According to r²SCAN, Re₂Pm₅O₁₂ (space group C2/m) (remark: 4f levels left out) has an energy above the convex hull of 15 meV/atom, a crystallographic density D_x of 7.94 g cm⁻³, a net non-4f magnetic moment of 0.00 μB per formula unit and a DFT+SOC formation energy of -3.068 eV per atom.
At the r2SCAN+U level, PuK₂Cl₅ (space group Pnma) shows an energy above the convex hull of 0.0 meV/atom and a crystallographic density D_x of 3.72 g cm⁻³.
At the r2SCAN+U level, lithium nickel phosphate (space group Cmcm) shows an energy above the convex hull of 0.0 meV/atom and a crystallographic density D_x of 3.99 g cm⁻³.
According to r2SCAN+rVV10, C₁₂H₁₃CdI₂N₅ (space group P1̄) has an energy above the convex hull of 212 meV/atom, an energy of cohesion of 4.65 eV per atom, a crystallographic density D_x of 2.42 g cm⁻³ and a DFT+SOC formation energy of -0.069 eV per atom.
At the r²SCAN level, SOD-zinc(II) oxide shows an energy above the convex hull of 102 meV/atom, an energy of cohesion of 3.69 eV per atom and a crystallographic density D_x of 4.67 g cm⁻³. Measurements on ZnO (P63mc) find a cohesive energy of 174 kcal/mol. Measurements on ZnO (hexagonal, P63mc) find a density of 5606 kg/m³, or 5.606 g/cm³ (293 K).
At the r²SCAN level, CdCs₂Ge (space group Cmcm) shows an energy above the convex hull of 0.0 meV/atom, an energy of cohesion of 1.78 eV per atom and a crystallographic density D_x of 4.50 g cm⁻³.
At the r2SCAN+rVV10 level, KAgAl2Cl8 (space group R-3) shows an energy above the convex hull of 4 meV/atom, an energy of cohesion of 3.61 eV per atom and a crystallographic density D_x of 2.64 g cm⁻³.
At the r²SCAN level, CaSO4 (space group I41/a) shows an energy above the convex hull of 51 meV/atom, an energy of cohesion of 5.07 eV per atom and a crystallographic density D_x of 3.31 g cm⁻³. When CaSO4 (Cmcm) is measured, the cohesive energy is 2887.8 kJ/mol (298.15 K, enthalpy of atomisation at 298 K) and the density is 2.96 g/cm³ (anhydrous).
According to r²SCAN, Sr₃SF₃ (space group R3̄) has an energy above the convex hull of 60 meV/atom, an energy of cohesion of 4.94 eV per atom and a crystallographic density D_x of 3.79 g cm⁻³.
According to r²SCAN, sodium hydrogen cyanamide (space group Pbcm) has an energy above the convex hull of 41 meV/atom, an energy of cohesion of 4.47 eV per atom and a crystallographic density D_x of 1.84 g cm⁻³.
At the r2SCAN+rVV10 level, CaNaBr₂Cl (space group Cmcm) shows an energy above the convex hull of 20 meV/atom, an energy of cohesion of 3.76 eV per atom and a crystallographic density D_x of 3.17 g cm⁻³.
At the r²SCAN level, triclinic Cu₄O₉As₂ shows an energy above the convex hull of 14 meV/atom, an energy of cohesion of 4.15 eV per atom and a crystallographic density D_x of 5.01 g cm⁻³.
According to r2SCAN+rVV10, Cs2TlBr5 (space group Pnma) has an energy above the convex hull of 5 meV/atom, an energy of cohesion of 2.80 eV per atom, a crystallographic density D_x of 4.83 g cm⁻³ and a DFT+SOC formation energy of -1.377 eV per atom.
At the r2SCAN+U+rVV10 level, Ge₂VF₈ (space group P1̄) shows an energy above the convex hull of 121 meV/atom and a crystallographic density D_x of 3.56 g cm⁻³.
According to r2SCAN+rVV10, NbInO₃ (space group R3̄) has an energy above the convex hull of 87 meV/atom, an energy of cohesion of 5.90 eV per atom and a crystallographic density D_x of 5.05 g cm⁻³.
According to r2SCAN+U, WYSr₂O₆ (space group P2₁/c) has an energy above the convex hull of 14 meV/atom and a crystallographic density D_x of 6.47 g cm⁻³.
At the r2SCAN+rVV10 level, LaKSe₂ (space group P6₃/mmc) shows an energy above the convex hull of 10 meV/atom, an energy of cohesion of 4.73 eV per atom and a crystallographic density D_x of 4.36 g cm⁻³.
At the r²SCAN level, NaFr₂AsO₄ (space group P2₁/m) shows an energy above the convex hull of 0.0 meV/atom, a crystallographic density D_x of 6.23 g cm⁻³ and a DFT+SOC formation energy of -1.833 eV per atom.
At the r2SCAN+U level, CuFeTeO6 (space group P42nm) shows an energy above the convex hull of 2 meV/atom, a crystallographic density D_x of 6.01 g cm⁻³ and a DFT+SOC formation energy of -1.182 eV per atom.
According to r²SCAN, NdLa₂Rb₃O₆ (space group C2/m) (remark: 4f levels left out) has an energy above the convex hull of 0.0 meV/atom and a crystallographic density D_x of 5.51 g cm⁻³.
At the r²SCAN level, ErDyO₂Te (space group P2₁/m) (remark: 4f levels left out) shows an energy above the convex hull of 0.0 meV/atom, a crystallographic density D_x of 8.16 g cm⁻³ and a DFT+SOC formation energy of -3.299 eV per atom.
According to r²SCAN, Al₂MnSe₂S₂ (space group C2) has an energy above the convex hull of 5 meV/atom, an energy of cohesion of 4.17 eV per atom and a crystallographic density D_x of 3.35 g cm⁻³.
At the r2SCAN+rVV10 level, Cs₅I₄F (space group I4) shows an energy above the convex hull of 83 meV/atom, an energy of cohesion of 3.00 eV per atom, a crystallographic density D_x of 3.99 g cm⁻³ and a DFT+SOC formation energy of -1.933 eV per atom.
According to r2SCAN+rVV10, MgK₃Rb₃Br₈ (space group R3̄m) has an energy above the convex hull of 33 meV/atom, an energy of cohesion of 3.17 eV per atom and a crystallographic density D_x of 3.01 g cm⁻³.